Sr3HfFe2O9 [P4/mmm] by PBEsol -> volume of the unit cell 179.1 Å³, number of formula units Z 1
orthorhombic As1 K1 O5 Sn1 [Pna2₁] by r²SCAN -> unit-cell volume 995.2 Å³, number of formula units Z 8
orthorhombic intermetallic Ti₂Ni₇ [Fmmm] by r²SCAN -> unit cell volume 417.6 Å³, number of formula units Z 4
Rh6Ir3Au [P4/mmm] by PBEsol -> conventional cell volume 140.2 Å³, number of atoms in the cell 10
orthorhombic Pt₉Si (platinum silicide) [Pmma] by r²SCAN -> unit-cell volume (Z = 4) 613.6 Å³
trigonal O6 S1 Sr1 W1 [P3] by optB88-vdW -> unit-cell volume 129.2 Å³, number of atoms in the cell 9
spinel cadmium indate by optB88-vdW -> unit cell volume (Z = 8) 797.4 Å³
CdZnSeO [I212121] by MACE-MPA-0 (machine-learned potential) -> unit cell volume (Z = 4) 311.4 Å³
rhombohedral As1 In1 Te1 Zn1 [R3m] by r²SCAN -> conventional cell volume (hexagonal axes, 12 atoms) 343.1 Å³, volume per atom 28.59 Å³
ScSnO2 [C2/m] by PBEsol -> conventional cell volume 117.5 Å³, number of atoms in the cell 8
rhombohedral Ag3 Na1 S8 Sc3 Y1 [R-3m] by r²SCAN -> volume of the unit cell (hexagonal axes, Z = 3) 961.0 Å³
tetragonal ZnInGaS₄ (zinc indium gallium sulfide) [I-4] by r²SCAN -> cell volume 319.1 Å³, number of formula units Z 2
monoclinic Ba2 Hf2 S1 Se5 [P2₁/m] by r2SCAN+rVV10 -> volume of the conventional unit cell 534.0 Å³, number of formula units Z 2
Zr8Au4Zn3Hg [Immm] by PBEsol -> unit cell volume 597.3 Å³, number of formula units Z 2
KHCO3 [P1] by PBEsol -> unit cell volume (Z = 1) 78.12 Å³
orthorhombic intermetallic La₅In₂Bi₂ [Cmce] by r2SCAN+rVV10 -> unit cell volume (Z = 4) 1231 Å³